First-principles data

| crystal | symmetry | theory | remark | B/G ratio | longitudinal sound velocity [km s⁻¹] | transverse wave speed c_T [km s⁻¹] | average sound speed v_avg [km s⁻¹] | Debye temperature θ_D [K] | minimum lattice contribution to the thermal conductivity [W m-1 K-1] |
|---|---|---|---|---|---|---|---|---|---|
| CsH | Pm-3m | r2SCAN+rVV10 | - | 1.28 | 2.77 | 1.71 | 1.89 | 188 | 0.39 |
| Fe3Sb(PO4)6 | R3, rhombohedral | r2SCAN+U | metallic, and in good metals electrons carry most of the heat | 1.29 | 5.14 | 3.18 | 3.50 | 441 | 1.1 |
| TmCoSi | Pnma, orthorhombic | r²SCAN | metallic, and in good metals electrons carry most of the heat | 1.61 | 4.84 | 2.82 | 3.13 | 370 | 0.92 |
| HoMn2 | Fd-3m, cubic | r²SCAN | metallic, and in good metals electrons carry most of the heat | 1.22 | 3.94 | 2.46 | 2.71 | 300 | 0.68 |
| CaIr2GaP | P4/nmm, tetragonal | r²SCAN | metallic, and in good metals electrons carry most of the heat | 2.84 | 4.82 | 2.36 | 2.65 | 308 | 0.81 |
| PtCu4Zn4 | I4/mmm, tetragonal | r²SCAN | metallic, and in good metals electrons carry most of the heat | 3.54 | 4.46 | 2.02 | 2.28 | 290 | 0.86 |
| Pd8Pt | I4/mmm, tetragonal | r²SCAN | metallic, and in good metals electrons carry most of the heat | 3.28 | 4.59 | 2.14 | 2.41 | 291 | 0.81 |
| Mg2Co3Si | P63/mmc, hexagonal | r²SCAN | metallic, and in good metals electrons carry most of the heat | 1.58 | 6.66 | 3.91 | 4.33 | 545 | 1.4 |
| SrGeOSe2 | P212121, orthorhombic | r²SCAN | - | 1.36 | 3.33 | 2.03 | 2.24 | 228 | 0.48 |
| Sc8C3NS4 | R-3m, rhombohedral | r²SCAN | metallic, and in good metals electrons carry most of the heat | 1.35 | 8.55 | 5.22 | 5.76 | 696 | 1.7 |
| TmIr3B2 | P6/mmm, hexagonal | r²SCAN | metallic, and in good metals electrons carry most of the heat | 1.98 | 5.30 | 2.91 | 3.24 | 409 | 1.1 |
| BaPt(BO3)2 | R-3 | r²SCAN | - | 2.98 | 5.39 | 2.59 | 2.91 | 374 | 1.1 |
| MgP4O6Cl10 | P-1, triclinic | r2SCAN+rVV10 | - | 2.19 | 2.80 | 1.49 | 1.66 | 176 | 0.41 |
| Ba2In3Sn2 | C2/m, monoclinic | r²SCAN | metallic, and in good metals electrons carry most of the heat | 1.74 | 3.19 | 1.82 | 2.02 | 189 | 0.37 |
| V6Cr2Al | C2/m, monoclinic | r²SCAN | metallic, and in good metals electrons carry most of the heat | 2.01 | 5.92 | 3.24 | 3.61 | 453 | 1.2 |
| La4SbTe7 | P-4m2 | r2SCAN+rVV10 | metallic, and in good metals electrons carry most of the heat | 1.92 | 3.83 | 2.13 | 2.37 | 223 | 0.45 |
| La4GeAsSe2 | P2/m, monoclinic | r2SCAN+rVV10 | metallic, and in good metals electrons carry most of the heat | 1.70 | 4.49 | 2.58 | 2.86 | 277 | 0.57 |
| HfFe4Al | F-43m | r²SCAN | metallic, and in good metals electrons carry most of the heat | 1.70 | 5.22 | 3.00 | 3.33 | 418 | 1.1 |
| La6CuSb2 | P-62m, hexagonal | r2SCAN+rVV10 | metallic, and in good metals electrons carry most of the heat | 1.95 | 3.41 | 1.89 | 2.10 | 198 | 0.40 |
| Ta3V8Mo | P3m1, trigonal | r²SCAN | metallic, and in good metals electrons carry most of the heat | 2.89 | 5.65 | 2.75 | 3.09 | 375 | 1.0 |
| Sc3WRu4 | R-3m, rhombohedral | r²SCAN | metallic, and in good metals electrons carry most of the heat | 1.98 | 5.83 | 3.20 | 3.57 | 423 | 1.1 |
| TaCoRhPd | Pmmm, orthorhombic | r²SCAN | metallic, and in good metals electrons carry most of the heat | 1.92 | 5.48 | 3.04 | 3.38 | 418 | 1.1 |
| Ca2Pt4Al3 | Cmce | r²SCAN | metallic, and in good metals electrons carry most of the heat | 2.83 | 4.34 | 2.13 | 2.39 | 272 | 0.70 |
| CaY3Ni8 | R3m, rhombohedral | r²SCAN | metallic, and in good metals electrons carry most of the heat | 2.72 | 5.05 | 2.51 | 2.81 | 339 | 0.92 |
| Ca2PtCu2 | Immm, orthorhombic | r²SCAN | metallic, and in good metals electrons carry most of the heat | 2.90 | 3.92 | 1.90 | 2.14 | 236 | 0.59 |
| LaGdO3 | Pnma, orthorhombic | r²SCAN | - | 2.38 | 5.45 | 2.83 | 3.17 | 376 | 0.98 |
| Cs2KScF6 | Fm-3m, cubic | r²SCAN | - | 2.00 | 3.98 | 2.18 | 2.43 | 270 | 0.65 |
| La4PdSn8 | Pmm2, orthorhombic | r²SCAN | metallic, and in good metals electrons carry most of the heat | 1.77 | 3.75 | 2.13 | 2.37 | 231 | 0.48 |
| Fe5Ni6Ge | Immm, orthorhombic | r²SCAN | metallic, and in good metals electrons carry most of the heat | 2.32 | 5.80 | 3.03 | 3.39 | 450 | 1.3 |
| Y8C3OSe3 | R-3m, rhombohedral | r²SCAN | metallic, and in good metals electrons carry most of the heat | 1.50 | 5.87 | 3.49 | 3.86 | 419 | 0.95 |
| VFe4Ni3 | Immm | r²SCAN | metallic, and in good metals electrons carry most of the heat | 2.57 | 5.86 | 2.97 | 3.33 | 438 | 1.3 |
| C3HAg2N3O3 | C2/c, monoclinic | r2SCAN+rVV10 | - | 2.66 | 4.34 | 2.17 | 2.43 | 327 | 0.98 |